DFT results

Crystal & Symmetry & Method & Wavenumber of the lowest-lying optical phonon at the Brillouin zone centre (negative if imaginary) [cm⁻¹] \\
\hline
Sc$_{2}$InAlN$_{4}$ & R-3m & PET-MAD-S 1.6 (machine-learned potential) & 127.9 \\